Computed values

Calculations on In0.5Al0.5P/AlAs on GaAs(110) with HSE06 + spin-orbit coupling yield a ΔEv (In0.5Al0.5P relative to AlAs) of -0.198 eV, a calculated band gap Eg of In0.5Al0.5P of 2.168 eV and a calculated band gap Eg of AlAs of 1.969 eV.
Calculations on MnBaF5 (P212121) (at T = 300 K) with r2SCAN+U yield a lattice thermal conductivity κL of 1.0 W/(m·K), a lattice thermal conductivity without isotope scattering of 1.0 W/(m·K), a lattice thermal conductivity including grain-boundary scattering (100 nm grains) of 0.93 W/(m·K), a thermal diffusivity α (lattice only) of 0.40 mm²/s, a volumetric specific heat at constant volume of 2.51 MJ/(m³ K) and a heat-capacity-weighted anharmonic phonon linewidth as a percentage of frequency of 4.9.
With r2SCAN with HSE06 band edges, we obtain for B on Si's site in diamond cubic Si (Fd-3m) (in the growth that favours it most) a ΔHf (EF = E_VBM + Eg/2) of 0.80 eV.
With r2SCAN, we obtain for HfNa3F8 (Cmcm) a main component Vzz of the EFG tensor at Hf of -5.96 ×10²¹ V/m², an electric field gradient asymmetry η at the hafnium nucleus of 0.38, an abs(CQ) for Hf of 486 MHz and a position of the highest-frequency peak in the hafnium NQR spectrum of 103 MHz.
With r2SCAN, we obtain for Tl2RbSbO4 (Cm) an average volume per atom of 23 Å3/atom.
With r2SCAN, we obtain for Pd5Y4Ca (P4/mmm) a mean Bader charge on calcium atoms of 1.34 e, a mean Bader charge on yttrium atoms of 1.65 e and a mean Bader charge on palladium atoms of -1.59 e.
With r2SCAN, we obtain for Zr6BBi2 (P-62m) a main component Vzz of the EFG tensor at B of -0.85 ×10²¹ V/m², an electric field gradient asymmetry η at the boron nucleus of 0.00, an abs(CQ) for B of 0.837 MHz, a position of the highest-frequency peak in the boron NQR spectrum of 0.419 MHz, a main component Vzz of the EFG tensor at Bi of 1.72 ×10²¹ V/m² and an electric field gradient asymmetry η at the bismuth nucleus of 0.00.
Calculations on PbMnTi (P63/mmc) with r2SCAN (remark: doubtful) yield a lowest zone-centre optic mode frequency (negative when imaginary) of 42.26 cm^-1.